Computed values

Task: estimate the r2SCAN result for BiZrTaO6 (P-31c).
Answer: EFG V_zz (O) 3.53 ×10²¹ V/m², η of the EFG at O 0.17, magnitude of C_Q(O) 2.18 MHz and highest O NQR frequency 0.651 MHz

Q: What does r²SCAN+U give for Tutton salt Cs₂Co(SO₄)₂·6H₂O?
A: The local magnetic moment on Co is 2.65 μ_B.

Q: What does r2SCAN give for HgCaF₆ (R3̄, #148)?
A: The energy above the hull (EAH) is 101 meV/atom, the cohesive energy (E_coh) is 3.14 eV atom⁻¹, the D_calc is 4.77 g/cc and the energy of formation including the spin-orbit interaction is -2.173 eV atom⁻¹.

Task: estimate the r2SCAN result for WMgPb₂O₆ (Pnma, #62) (300 K).
Answer: phonon frequency below which 50% of the heat is carried for a grain size of 100 nm 54 cm^-1 and phonon frequency below which 90% of the heat is carried for a grain size of 100 nm 343 cm^-1

Q: What does r²SCAN+rVV10 give for C₈H₄N₂O₂ (P2₁/c, #14)?
A: The magnitude of C_Q(N) is 3.83 MHz and the highest N NQR frequency is 2.92 MHz.

Task: estimate the r2SCAN result for SrCoRuSi2 (I-4m2).
Answer: modulus of rigidity 67.6 GPa, Young's modulus 159 GPa, Poisson's ratio ν 0.18, D_calc 5.78 g/cc, bulk modulus (K) 71.6 GPa and Ranganathan–Ostoja-Starzewski anisotropy index 1.1

Task: estimate the r²SCAN+U result for Ru₂CuBa₃O₉ (C2/m, #12).
Answer: maximum integrated spin magnetization within an atomic sphere 1.38 μ_B

Task: estimate the r2SCAN result for PbHf₃B₅ (R3̄m, #166).
Answer: net spin moment 0.0 μ_B/atom